First-principles data

| formula | space group | functional | result |
|---|---|---|---|
| nickel iridium zinc boride Ni2IrZnB | P4/mmm | r2SCAN meta-GGA | free-carrier plasma energy without interband screening 1.65 eV; lowest plasmon energy 16.69 eV; −ε′/ε″ (633 nm) 0.22; α_s (opaque sample) 41 %; T_lum (film thickness 10 nm) 25 %; width of the hyperbolic region 0.00 eV |
| yttrium bismuth sulfide YBiS | P4/nmm | r²SCAN+rVV10 | free-carrier plasma energy without interband screening 5.85 eV; lowest of the three principal unscreened plasma energies 1.46 eV; lowest plasmon energy 10.81 eV; −ε′/ε″ (633 nm) 0.92; α_s (opaque sample) 42 % |